triclinic C9H9Cl2NO [P-1, #2] | r²SCAN+rVV10 | electrons per atom (filled shells, C 2p) 2.7 | band centre from the valence band top (filled shells, C 2p) -4.62 eV | electrons per atom (filled shells, H 1s) 0.6 | band centre from the valence band top (filled shells, H 1s) -4.88 eV | electrons per atom (filled shells, O 2p) 4.6 | band centre from the valence band top (filled shells, O 2p) -2.88 eV
amorphous (Al2O3)0.626(TiO2)0.228(HfO2)0.146 | r²SCAN+rVV10 (remark: a learned potential made the glass) | density 4.08 g/cm³
triclinic Ba4Y3F17 [P1, #1] | r²SCAN shifted to the HSE06 gap | refractive index at long wavelengths 1.55 | electronic permittivity 2.41 | refractive index at 589 nm 1.56 | birefringence at long wavelengths 0.003 | birefringence at 589 nm 0.003 | Abbe number 97
tetragonal Er2Au2Sn [P4_2/mnm, #136] | DFT (r2SCAN) | mean interband ε2 from 800 to 2500 nm 44
RbK2PtO4 [I-4m2] | DFT (r2SCAN) | formation energy -1.22 eV per atom
rhombohedral Sc3MoO6 [R-3, #148], at 300 K | r²SCAN+U | cubic forces at classical thermal displacements percent of harmonic 15 | four phonon percent of heat carrying phonons scattering 3 | tunnelling percent of conductivity 5
orthorhombic ThGe2 [Cmmm, #65] | DFT (r2SCAN) | bulk modulus 95 GPa
Fm-3m Co2FeAl(110)/Fd-3m PrPt2(110) interface | r²SCAN+rVV10 | work of separation 3.46 J/m² | shortest distance across 2.46 Å | contact potential 1.32 eV
alpha-Al2O3 [R-3c], La on Al's site next to interstitial O | DFT (r2SCAN) | transition level above valence band (+2/+1) -0.14 eV | transition level above valence band (+1/0) 0.78 eV | transition level above valence band (0/-2) 3.44 eV
monoclinic SrCa5Te6 [C2/m, #12] | r²SCAN+rVV10 (remark: without LO-TO splitting) | highest zone-center phonon frequency 217 cm⁻¹
IrTeSe4 [C2/m] | r²SCAN+rVV10 | shear modulus 25.5 GPa | Young's modulus 64.4 GPa | Poisson ratio 0.26 | density 7.65 g/cm³ | hydrostatic bulk modulus 33.3 GPa | universal anisotropy index 3.9
orthorhombic Mo3NiB3 [Cmcm, #63], (001) face, top layer Ni, then MoB | DFT (r2SCAN) | work function 4.66 eV
Fm-3m Ni(111)/R-3m GaGeTe(0001) interface | r²SCAN+rVV10 | shortest distance across 2.64 Å | interface dipole 0.93 eV
monoclinic Mg2Zn2Al3 [C2/m, #12] | DFT (r2SCAN) | quadrupole coupling size (Zn) 3.11 MHz | highest NQR line (Zn) 0.924 MHz
tetragonal MnHfSnO6 [P4_2nm, #102] | r²SCAN+U and HSE06 | largest shear thickness coupling k2 0.1 % | largest clamped film e31f 0.16 C/m² | largest harvesting figure 0.17 GPa
AgxCu1−xAlO2 (x = 0.9) [R-3m, #166], random solid solution | hybrid DFT (HSE06) | calculated band gap with spin-orbit coupling 2.76 eV | least direct gap at the points calculated 4.11 eV | calculated gap bowing 1.23 eV
trigonal Bi2Sn2Te5 [P-3m1, #164] | r²SCAN+rVV10 and r²SCAN | hole Frohlich coupling 0.314 | hole polaron binding 4.5 meV | hole polaron mass 0.17 m_e | mean longitudinal polar phonon 14 meV
B19 WIr, wavelength: 1000, thickness: 10 | DFT (r2SCAN) | least plasma energy over polarisations 6.26 eV | ratio of the second-greatest to the greatest of the three principal plasma energies 0.97 | reflectance at 1000 nm 58 % | plasmonic quality −ε1/ε2 at 1000 nm 0.08 | lightness L* 76 | redness a* -2
Ba4PtGa4 [P42/nmc] | DFT (r2SCAN) | colour CIELAB (L*) 78 | colour CIELAB (a*) -2 | colour CIELAB (b*) 0.00 | colour CIELAB (C*) 2
orthorhombic FeAlF5 [Immm, #71], (010) face, top layer F, then FeAlF3 | r²SCAN+U | outer atoms move out from slab middle (F) -0.04 Å
monoclinic Na2Bi2PaSe6 [C2/m, #12] | r²SCAN+rVV10 shifted to the HSE06 gap | refractive index at 589 nm (perpendicular to the ab plane) 2.60 | refractive index at 589 nm (along b) 2.95 | refractive index at 589 nm (along a) 2.97
Ti4Ag3AuHg8 [I4/mmm] | MACE-MPA-0 (machine-learned potential) (remark: without LO-TO splitting) | highest zone-center phonon frequency 170 cm⁻¹
orthorhombic Na3Ca2BiO6 [Fddd, #70], (001) face, top layer Na, then CaO2 | DFT (r2SCAN) | filled surface states above valence top 0.27 eV | tensile surface stress averaged over directions 0.3 N/m
amorphous (ZrO2)0.92(BaO)0.08 | r²SCAN+rVV10 (remark: a learned potential made the glass) | density 5.429 g/cm³ | Young's modulus 119.804 GPa | mean coordination of the cations 6.615 | mean bond length 2.202 Å | formation energy -3.641 eV/atom
D022 VPt3 [I4/mmm, #139] | DFT (r2SCAN) | log moment slope with log volume 2.41 | hydrostatic bulk modulus 255 GPa
tetragonal FeAg [P4/mmm, #123], double counting: fixed, bands: r2scan, kelvin: 600, wavelength: 5000 | r²SCAN+DMFT at 600 K with a fixed double counting, paramagnetic, from the conductivity under 0.5 eV | plasma energy of the conductivity under 0.5 eV by DMFT 4.27 eV
monoclinic VB2O4 [C2/c, #15], temperature: 300 | hybrid DFT (HSE06) | share of the heat-carrying phonons' scattering that is by four-phonon collisions at 300 K by the Boltzmann equation in HSE06 2.3 % | free path beyond which half of the heat is carried at 300 K by the Boltzmann equation in HSE06 82.4 nm
rhombohedral La8P3Te4S [R-3m, #166] | r²SCAN+rVV10 | plasma frequency 2.88 eV | rms Fermi velocity 4.73 ×10⁵ m/s | resistivity times mean free path 30.1 ×10⁻¹⁶ Ω m² | lowest plasma frequency 2.18 eV | highest plasma frequency 3.18 eV | resistivity times mean free path along best axis 25.5 ×10⁻¹⁶ Ω m²
trigonal MgCd2P2 [P-3m1, #164] | r²SCAN+rVV10 | formation energy -0.31 eV per atom
monoclinic Co2Fe3 [C2/m, #12], +2.4% biaxial strain in the (001) plane, other dimensions held | DFT (PBEsol) | lowest optical phonon at the zone centre (negative if imaginary) 145.2 cm⁻¹
orthorhombic TaNi2Pt [Cmcm, #63] | DFT (r2SCAN) | states at the Fermi level per eV per atom of its element (Ta 5d) 0.72 | states at the Fermi level per eV per atom of its element (Ni 3d) 0.36 | states at the Fermi level per eV per atom of its element (Pt 5d) 0.18
LaY2Se3 [P-3m1] | r²SCAN+rVV10 | interband ε2 (3 eV) 1.4 | interband ε2 (5 eV) 6.4